{"compound": "Ba2LaInSe4", "space_group": "P2/m", "method": "r2SCAN+rVV10", "electron effective mass along the b axis [m0]": 0.35, "conduction-band effective mass along the [101] axis [m0]": 0.36, "electron effective mass me* at 2° to [10−1] [m0]": 3.4}